{"formula": "mercury(II) sulfide (HgS)", "sg": "C2/c", "case": "temperature: 300", "xc": "r²SCAN+rVV10", "lattice thermal conductivity along c at 300 K by the Boltzmann equation in r2SCAN [W/(m K)]": 2.67}
{"formula": "3C-carborundum", "sg": "F-43m", "case": "temperature: 300, grain: 20", "lab value": "thermal conductivity 5 W/(cm K) (β (cubic, 3C))", "xc": "r²SCAN+rVV10", "lattice thermal conductivity along c at 300 K by the Boltzmann equation in r2SCAN [W/(m K)]": 501.03}
{"formula": "Cd4Se3S", "sg": "P-43m", "case": "temperature: 300", "xc": "r2SCAN", "lattice thermal conductivity along c at 300 K by the Boltzmann equation in r2SCAN [W/(m K)]": 7.21}